DFT results

r2SCAN+D3(BJ) run on NbSn2Se2S4 in C2/m, +1.5% (001) biaxial strain, out-of-plane dimension fixed finished: mean distance to the nearest neighbour = 2.551 Å, shortest distance from S to its first shell of neighbours = 2.518 Å, longest distance from S to its first shell of neighbours = 2.635 Å
r2SCAN+rVV10 run on CaZrO3 (010)/TiCoSb (100), fit 2 finished: work of separation = 1.96 J/m², shortest distance across = 1.90 Å, interface dipole = -0.561 eV
GW (G0W0@r2SCAN) run on La3YO6 in R-3 finished: quasiparticle weight at valence top = 0.76, quasiparticle weight at conduction bottom = 0.83
HSE06 run on Pb4SnSe3Te2 in R3m (remark: doubtful: the cells may differ in a second way, such as a distortion that only some of them made, so their differences needn't come from the stated change) finished: calculated band gap = 0.74 eV
HSE06 run on Ag3OF in P21/c finished: calculated band gap = 0.93 eV
r2SCAN run on CsNa3P4O12·4H2O in Imm2 finished: elastic constant (C11) = 74.1 GPa, elastic constant (C12) = 18.7 GPa, elastic constant (C13) = 16.9 GPa, elastic constant (C22) = 64.5 GPa, elastic constant (C23) = 14.2 GPa, elastic constant (C33) = 42.9 GPa
r2SCAN run on amorphous Co70Hf18Al12 (remark: a learned potential made the glass) finished: density = 9.80 g/cm³
rVV10 run on C6HCl2N3O6 in C2, pressure: 1.5 GPa finished: calculated smallest direct gap = 2.465 eV
r2SCAN+rVV10 with HSE06 band edges run on ZnTe in F-43m, La on Zn's site, in the growth that favours it most (remark: further charges may be stable) finished: formation energy with Fermi level in mid gap = 2.17 eV
r2SCAN shifted to the HSE06 gap run on BaAg2S2 in I4/mmm finished: refractive index at long wavelengths = 2.60, electronic permittivity = 6.75, refractive index at 589 nm = 2.98, birefringence at long wavelengths = 0.201, birefringence at 589 nm = 0.432, onset of direct absorption at 1 per μm = 2.07 eV
LDA run on Hf3STe5 in P3m1 finished: density of states within about 0.2 eV of the Fermi level = 0.294 states/eV per atom
r2SCAN+rVV10 run on P21/m MoTe2(001) on R-3m YOF(01-12) (remark: this method failed a lab check: work of separation) finished: work of separation = 0.323 J/m²
PET-OMAD-S (machine-learned potential) run on Mg3Zn3S5Se in P3m1 finished: formation energy = -1.08 eV/atom
r2SCAN run on Cs2Pd(N3)4 in P21/c finished: energy above hull = 285 meV/atom, cohesive energy = 4.02 eV/atom, density = 3.22 g/cm³
r2SCAN run on ScInF6 in R-3 finished: rms displacement along one axis at 0 K (Sc) = 0.043 Å, rms displacement along one axis at 0 K (In) = 0.036 Å, rms displacement along one axis at 0 K (F) = 0.069 Å
r2SCAN run on MgFe12Sn12 in P6/mmm finished: formation energy = 0.08 eV/atom